Simulation summary

We ran HSE06 hybrid DFT on Cd$_2$GaNO$_2$ [Cmc2$_1$] and found that its volume of the unit cell is 347.7 Å³ and its number of atoms in the cell is 24.
When Ba$_{16}$Cu$_{32}$O$_{31}$S [Imm2] is calculated with HSE06 hybrid DFT, the volume of the unit cell (Z = 2) is 2715 Å³.
When Sc$_2$Ta$_2$Al$_3$GaSi$_4$ [C2] is calculated with DFT (PBE), the volume of the unit cell is 398.6 Å³ and the number of atoms in the cell is 24.
We ran r2SCAN+rVV10 on BiSb3Te3S3 [Cm] and found that its volume of the unit cell (20 atoms) is 595.2 Å³.
When KBaSb [P63/mmc] is calculated with r2SCAN meta-GGA, the volume of the unit cell is 234.7 Å³, the number of atoms in the cell is 6 and the volume per atom is 39.11 Å³.
We ran MACE-MPA-0+D3(BJ) (machine-learned potential) on In$_3$NPAs [Cm] and found that its volume of the unit cell is 269.3 Å³ and its number of atoms in the cell is 12.
We ran r2SCAN meta-GGA on InScAl$_2$Sb$_4$ [I$\bar{4}$] and found that its volume of the unit cell is 519.5 Å³, its number of formula units Z is 2 and its volume per atom is 32.47 Å³.
When Ni$_2$CuAl$_4$ [I4/mmm] is calculated with r2SCAN meta-GGA, the volume of the unit cell (Z = 2) is 186.4 Å³ and the volume per atom is 13.32 Å³.
We ran r2SCAN meta-GGA on Zr$_2$W$_4$Zn$_3$C$_3$ [C2/c] and found that its volume of the unit cell (48 atoms) is 668.2 Å³ and its volume per atom is 13.92 Å³.
We ran r2SCAN meta-GGA on Co3CuBe2Si2 [P-4m2] and found that its volume of the unit cell is 78.56 Å³ and its number of atoms in the cell is 8.
When BiNbO$_4$ (bismuth niobate) [C2/c] is calculated with r2SCAN meta-GGA, the volume of the unit cell is 316.1 Å³, the number of atoms in the cell is 24 and the volume per atom is 13.17 Å³.
When TlCrF$_6$ [R$\bar{3}$] is calculated with DFT (PBEsol), the volume of the unit cell (hexagonal axes) is 325.4 Å³ and the number of atoms in the cell is 24.
We ran DFT (PBE) on Sc$_2$Co$_5$B$_4$ [Pbam] and found that its volume of the unit cell is 218.2 Å³ and its number of atoms in the cell is 22.
We ran DFT (PBEsol) on Cu2HgSnTe4 [I-42m] and found that its volume of the unit cell is 471.6 Å³ and its number of atoms in the cell is 16.
We ran r2SCAN meta-GGA on Zr$_4$CuSe$_4$S$_4$ [F$\bar{4}$3m] and found that its volume of the unit cell (52 atoms) is 1177 Å³.
We ran HSE06 hybrid DFT on Pd$_2$TeSe$_6$ [P$\bar{3}$1m] and found that its volume of the unit cell (9 atoms) is 193.9 Å³ and its volume per atom is 21.55 Å³.